{"compound": "TiTaO4", "space_group": "Cmm2", "method": "r²SCAN+U", "energy above hull [meV/atom]": 9, "density [g/cm³]": 7.09, "formation energy with spin-orbit coupling [eV/atom]": -3.227}
{"compound": "NdCo4B4", "space_group": "P42/n", "method": "r2SCAN meta-GGA", "energy of formation [eV per atom]": -0.4}
{"compound": "Ta2V2C3", "space_group": "C2/m", "method": "r2SCAN meta-GGA", "colour CIELAB (L*)": 77, "colour CIELAB (a*)": 0.00, "colour CIELAB (b*)": 3, "colour CIELAB (C*)": 3}
{"compound": "Ti5WZn2", "space_group": "I4/mmm", "system": "(100)-oriented surface, 11.3-Å-thick slab", "method": "r2SCAN meta-GGA", "density of states within about 0.2 eV of the Fermi level [states/eV per atom]": 1.346}
{"compound": "K2Au2SnS4", "space_group": "P-1", "method": "HSEsol", "lattice constant a [Å]": 7.306, "lattice constant b [Å]": 8.199, "lattice constant c [Å]": 9.135, "cell angle α [degrees]": 72.18, "cell angle β [degrees]": 82.61, "cell angle γ [degrees]": 68.86}
{"compound": "Cd2HgS3", "space_group": "P3m1", "system": "(11-20)-oriented surface, 6.2-Å-thick slab", "method": "PBEsol+D3(BJ)", "surface energy [J/m²]": 0.7}
{"compound": "Si3C", "space_group": "P-4m2", "method": "GGA-PBEsol", "lattice constant a [Å]": 3.409, "lattice constant c [Å]": 5.008, "density [g/cm³]": 2.747, "mean distance to the nearest neighbour [Å]": 2.050, "shortest distance from Si to its first shell of neighbours [Å]": 1.976, "longest distance from Si to its first shell of neighbours [Å]": 2.274}
{"compound": "LiBiGeS4", "space_group": "P4/nnc", "method": "a fit to the RPA's screening (on r²SCAN's bands)", "inverse range of the screening [Å⁻¹]": 1.21}
{"compound": "Ba2MgO3", "space_group": "P-3m1", "method": "r2SCAN meta-GGA", "volume [Å³ per atom]": 17}
{"compound": "FeAgGa", "space_group": "P4/nmm", "method": "r2SCAN meta-GGA", "field gradient Vzz (Fe) [×10²¹ V/m²]": 2.32, "field gradient's asymmetry (Fe)": 0.00, "field gradient Vzz (Ag) [×10²¹ V/m²]": -1.11, "field gradient's asymmetry (Ag)": 0.00, "field gradient Vzz (Ga) [×10²¹ V/m²]": -0.95, "field gradient's asymmetry (Ga)": 0.00}
{"compound": "YTa2Pd9", "space_group": "P4/mmm", "method": "r2SCAN meta-GGA", "nearest neighbours (Ta–Pd) [Å]": 2.71, "nearest neighbours (Pd–Pd) [Å]": 2.76, "nearest neighbours (Y–Pd) [Å]": 2.81}
{"compound": "AgIn4AlTe8", "space_group": "P-42m", "method": "r²SCAN+rVV10", "elastic constant (C11) [GPa]": 43.4, "elastic constant (C12) [GPa]": 25.4, "elastic constant (C13) [GPa]": 22.9, "elastic constant (C33) [GPa]": 39.4, "elastic constant (C44) [GPa]": 19.0, "elastic constant (C66) [GPa]": 22.5}
{"compound": "CeCuOS", "space_group": "P4/nmm", "method": "r2SCAN meta-GGA", "mean Bader charge (Ce) [e]": 2.02, "mean Bader charge (Cu) [e]": 0.43, "mean Bader charge (O) [e]": -1.31, "mean Bader charge (S) [e]": -1.14}
{"compound": "Ba3InCl3F6", "space_group": "P63/m", "system": "(10-10)-oriented surface, terminated by Cl over Ba and 2 F", "method": "r2SCAN meta-GGA", "tensile surface stress averaged over directions [N/m]": 0.5}
{"compound": "LaCoZn2Ga", "space_group": "P4/mmm", "method": "r²SCAN + SOC", "spin magnetisation [T]": 0.11}
{"compound": "LiIrSn4", "space_group": "I4/mcm", "method": "r2SCAN meta-GGA", "absorption of a small sphere in water (400 to 700 nm) [μm²/μm³]": 9.7, "absorption of a small sphere in water (700 to 1350 nm) [μm²/μm³]": 2.3}